Simulation summary

| crystal | space group | method | result |
|---|---|---|---|
| GaAl3AsSb3 | P3m1 | MACE-MPA-0 (machine-learned potential) | unit cell volume 227.7 Å³; number of atoms in the cell 8 |
| NaInTe2 | I4/mcm | MACE-MPA-0 (machine-learned potential) | unit cell volume 518.6 Å³; number of formula units Z 4; volume per atom 32.41 Å³ |
| CaZnSi₂P₄ | Pc | r²SCAN | unit cell volume (16 atoms) 341.3 Å³ |
| CsTl2NbTe4 | I-42m | mBEEF | unit cell volume (16 atoms) 686.6 Å³; volume per atom 42.91 Å³ |
| MnIn₁₇Ga₁₈As₃₅Te | Pm | r²SCAN+rVV10 | unit cell volume (72 atoms) 1821 Å³; volume per atom 25.29 Å³ |
| InSbS₂Se | P2₁/m | rVV10 | unit cell volume (Z = 2) 272.6 Å³ |
| Sb₃O₄Br | P4/mmm | MACE-MPA-0 (machine-learned potential) | unit cell volume 136.3 Å³; number of atoms in the cell 8 |
| ScInN₂ | R-3m | SevenNet-l3i5 (machine-learned potential) | unit cell volume (hexagonal axes) 148.1 Å³; number of formula units Z 3 |